PBEsol gives Ca3Ag2 in Immm a heat of formation of -0.2 eV per atom.

r²SCAN+U predicts that SrCo2GeO6 in I4mm has a net magnetization of 0.0 μ_B/atom.

MS2 gives Mg2LaAg intermetallic in F-43m a heat of formation of -0.2 eV per atom.

PET-MAD-S 1.6 (machine-learned potential) predicts that Ta3Ru3AgAl intermetallic in Pmm2 has a bulk modulus of 189 GPa.

r²SCAN gives HfZn2Ga intermetallic in P4/mmm a calculated Eg of 0.0 eV.

HSE06 predicts that Ti at the Nb position in langasite-type NbAl3Ca3Si2O14 (remark: further charges may be stable) has an ε(0/1−) − Ev of 1.11 eV and an Ec − ε(0/1−) of 4.48 eV.

r²SCAN predicts that the lanthanum magnesium platinum germanide LaMg2PtGe in I4mm has a magnitude of the Mg quadrupole coupling constant of 4.62 MHz, a Mg NQR frequency ν_NQR (highest line) of 1.35 MHz, a Vzz at the Ge nucleus of 4.87 ×10²¹ V/m², an EFG asymmetry parameter η at the Ge site of 0.00, a magnitude of the Ge quadrupole coupling constant of 23.1 MHz and a Ge NQR frequency ν_NQR (highest line) of 3.85 MHz.

r²SCAN predicts that the (100) face of yttrium nickel platinum germanide Y2NiPt3Ge4 in P-4m2 (YPt2Ge2 termination above YNiPtGe2) has a work function Φ of 4.3 eV.

r²SCAN predicts that ZnCO3 in Pnma has a B/G of 2.76, a speed of longitudinal sound waves of 6.65 km s⁻¹, a shear sound velocity of 3.29 km s⁻¹, a Debye sound velocity vD of 3.69 km s⁻¹, a TD of 516 K and a theoretical minimum κL of 1.6 W/(m·K).

revTPSS predicts that the sodium chromium sulfide NaCrS2 in P-3m1 (at the lattice parameters of NaRhS2) has a highest spin magnetic moment among all atomic sites of 2.968 μB. When unstrained NaCrS2 (R-3m) is measured, the ordered moment is 2.48 μB (for Cr, powder neutron diffraction).

HSE06 gives BeB2C2 in P-3m1 a calculated Eg of 2.3 eV.

HSE06 with spin–orbit coupling gives In2GeS4 in Pnma an intrinsic Seebeck coefficient at 900 K of -446 uV/K.